Simulation summary

In experiments on SiC (3C, F-43m) at ambient pressure, the smallest direct gap is 5.8 eV (X5v-X1c critical point transition, assigned with band calculation, reflectivity). When SiC [No. 58] (at 6 GPa) is calculated with r2SCAN50, the calculated minimum vertical band gap is 5.355 eV.
We ran DFT (r2SCAN) on KNa5Be8O11 [No. 2] and found that its average volume per atom is 10.5 Å³/atom.
When Sc4SnCSb [No. 63] is calculated with DFT (r2SCAN), the Sc 3d projected DOS at the Fermi level (states/eV per Sc atom) is 1.13, the Sn 5s projected DOS at the Fermi level (states/eV per Sn atom) is 0.007, the Sn 5p projected DOS at the Fermi level (states/eV per Sn atom) is 0.088, the C 2p projected DOS at the Fermi level (states/eV per C atom) is 0.041, the Sb 5s projected DOS at the Fermi level (states/eV per Sb atom) is 0.006 and the Sb 5p projected DOS at the Fermi level (states/eV per Sb atom) is 0.051.
We ran r2SCAN+rVV10 on Rb2VSe2S [No. 12] and found that its m_e* (21° from [101]) is 1.5 m_e, its [10−1]-direction electron mass is 3.4 m_e and its effective electron mass in the b direction is 6.6 m_e.
We ran hybrid DFT (HSE06) on N on S's site next to O on S's site in 2H-MoS2 [P63/mmc] (remark: N_S–O_S(0) has its parts in two layers) and found that its E_bind ((N_S-O_S)⁰ formed from N_S⁰ + O_S⁰, > 0 is attractive) is 0.00 eV.
When Y3Os4Ge13 [No. 223] is calculated with DFT (r2SCAN), the bulk elastic modulus is 128 GPa.
When Zr3BBi [Cmcm] is calculated with DFT (r2SCAN), the σ_abs/V for a small spherical nanoparticle in water at λ = 400–700 nm is 14 μm²/μm³ and the σ_abs/V for a small spherical nanoparticle in water at λ = 700–1350 nm is 5.4 μm²/μm³.
When CdZn4Te4Se [No. 44] is calculated with r2SCAN+rVV10 and r2SCAN, the second-order elastic constant C44 is 31.3 GPa, the second-order elastic constant C55 is 30.8 GPa and the second-order elastic constant C66 is 14.1 GPa.